First-principles data

At the PBEsol+D3 level, SrGaAlTe4 in P4/nbm shows a hole mass (harmonic mean over directions) of 0.222 m_e.
At the r2SCAN level, monoclinic SrCuAu11 in C2/m shows an interband ε2 (0.5 eV) of 90, an interband ε2 (0.75 eV) of 55, an interband ε2 (1 eV) of 38, an interband ε2 (1.25 eV) of 28, an interband ε2 (1.5 eV) of 18 and an interband ε2 (2 eV) of 9.5.
According to r2SCAN, Nb4Ni4Si7 in I4/mmm has a shear modulus of 119 GPa and a Young's modulus of 301 GPa.
At the HSE06 level, monoclinic Cs7Co4Se8 in C2/c shows a calculated least direct gap of 1.26 eV.
According to r2SCAN, NaTaAs2 in I-42d (remark: without LO-TO splitting) has a highest zone-center phonon frequency of 282 cm-1.
According to HSE06 + SOC, mobile electrons in rhombohedral SnSb2Te4 in R-3m has a Seebeck coefficient at 600 K (doping 1e+18 per cm³) of -5 μV/K, a Seebeck coefficient at 600 K (doping 1e+19 per cm³) of -196 μV/K and a Seebeck coefficient at 600 K (doping 1e+20 per cm³) of -112 μV/K.
At the r2SCAN level, hexagonal Hf4InC2P in P-6m2 shows a plasma frequency of 4.03 eV, a rms Fermi velocity of 5.30 ×10⁵ m/s, a resistivity times mean free path of 16.9 ×10⁻¹⁶ Ω m², a lowest plasma frequency of 1.65 eV, a highest plasma frequency of 4.80 eV and a resistivity times mean free path along best axis of 12.1 ×10⁻¹⁶ Ω m².
According to r2SCAN+rVV10, Ba3YInS6 in R-3c has a highest phonon frequency of 317 cm-1, a mean phonon frequency of 163 cm-1, a Debye temperature of the mean phonon frequency of 313 K, a widest phonon gap of 0 cm-1, a zero point energy of 30.3 meV/atom and an isochoric specific heat at 298 K of 0.319 J/(g K).
At the r2SCAN level, monoclinic Rb24La7WSb16O48 in Cm shows a formation energy of -2.07 eV/atom.
According to r2SCAN, tetragonal Ir4CuGa3 in I4/mmm has an elastic constant (C11) of 399 GPa, an elastic constant (C12) of 160 GPa, an elastic constant (C13) of 195 GPa, an elastic constant (C33) of 362 GPa, an elastic constant (C44) of 116 GPa and an elastic constant (C66) of 81.6 GPa.
According to r2SCAN+rVV10, Be2SiC2 in P-4m2 has a bulk modulus of 220 GPa.
According to r2SCAN+U shifted to the HSE06 gap, BiFe(AsO4)2 in I-4m2 has a refractive index at 589 nm (across c) of 2.23 and a refractive index at 589 nm (along c) of 2.36.